Rb₆OBr₄ (space group No. 167) was studied in r2SCAN+rVV10, where its electron mass (in the ab plane) equals 0.39 m_e and its electron mass (along c) equals 0.40 m_e. Within r²SCAN, Gd₂Mn₂O₅S₂ (space group No. 139) is found to have a volume of 14.4 Å³ per atom.